Computed values

Formula  Symmetry  Theory  Result
Y₂Pd₃Ga₄Al  P4̄m2  r²SCAN  average Y Bader charge 1.77 e; average Pd Bader charge -1.22 e; average Ga Bader charge -0.29 e; average Al Bader charge 1.27 e
LiSbAt₄  C2/m  r²SCAN+rVV10  average Li Bader charge 0.90 e; average Sb Bader charge 0.81 e; average At Bader charge -0.43 e
Nb₂MoSn  P4₂/mmc  r²SCAN  average Nb Bader charge 0.46 e; average Mo Bader charge -0.17 e; average Sn Bader charge -0.74 e
ordered Au₂Ga₀.₅Al₀.₅  P4/mmm  r²SCAN  average Au Bader charge -0.65 e; average Ga Bader charge 0.72 e; average Al Bader charge 1.89 e
Sr₃Ag₃Al₂  Pnma  r²SCAN  average Sr Bader charge 1.32 e; average Ag Bader charge -1.55 e; average Al Bader charge 0.35 e
Zr4NbIn3  I4/mcm  r²SCAN  average Zr Bader charge 1.02 e; average Nb Bader charge 0.17 e; average In Bader charge -1.41 e
HfTi₂MnCo₈  R3m  r²SCAN  average Hf Bader charge 1.53 e; average Ti Bader charge 1.35 e; average Mn Bader charge 0.42 e; average Co Bader charge -0.58 e
Zr₂Ir₃Ga  P6₃/mmc  r²SCAN  average Zr Bader charge 1.68 e; average Ir Bader charge -1.27 e; average Ga Bader charge 0.44 e
ScMn₂B₆  Immm  r²SCAN  average Sc Bader charge 1.66 e; average Mn Bader charge 0.73 e; average B Bader charge -0.52 e
Hf2Mn3Al  P63/mmc  r²SCAN  average Hf Bader charge 1.11 e; average Mn Bader charge -0.76 e; average Al Bader charge 0.05 e
MnAu6Sn  C2/m  r²SCAN  average Mn Bader charge 1.09 e; average Au Bader charge -0.32 e; average Sn Bader charge 0.83 e
ordered NbW₁.₅Mo₀.₅  Imma  r²SCAN  average Nb Bader charge 0.72 e; average W Bader charge -0.48 e; average Mo Bader charge 0.02 e